Crystal & Space group & Method & Remark & Net moment [μB/formula unit] \\
\hline
CrMoO4 & Cm & r2SCAN+U & - & 4.00 \\
orthorhombic N₂PbS₂ & P2₁2₁2₁, No. 19 & r2SCAN+rVV10 & - & 0.00 \\
trigonal Br₆CsNiTl & P312, No. 149 & r2SCAN+U+rVV10 & - & 2.00 \\
La4CuAl3O12 & Im-3m & DFT-r2SCAN & - & 0.00 \\
La2FeAlO6 & P4/mmm & LAK & another spin order may be lower & 2.39 \\
tetragonal Cd₂FN & I4₁/amd, No. 141 & r2SCAN+rVV10 & - & 0.00 \\
monoclinic O₃Pb₂ & P2₁/c, No. 14 & DFT-r2SCAN & - & 0.00 \\
Sn2(BO3)Cl & P321 & DFT-PBE & - & 0.00 \\
hexagonal AuMgZr & P-62m, No. 189 & DFT-r2SCAN & - & 0.00 \\
orthorhombic ClI₄InSn₂ & Fmm2, No. 42 & r2SCAN+rVV10 & - & 0.00 \\
NaLiMg3W5N10 & Pm & DFT-r2SCAN & - & 0.00 \\
tetragonal MoTi₂Tl & P4/mmm, No. 123 & DFT-r2SCAN & the magnetic order is undecided & 0.00 \\
1T-Br₂V & - & HISS & not the ground state & 3.0 \\
HfFe2Al & Fm-3m & HISS & other calculations of this phase find no net moment & 1.00 \\
tetragonal Co₂Pd & I4/mcm, No. 140 & vdW-DF-C09 & another spin order may be lower & 4.00 \\
orthorhombic Cu₄Hf₃Si₄ & Immm, No. 71 & DFT-r2SCAN & - & 0.00 \\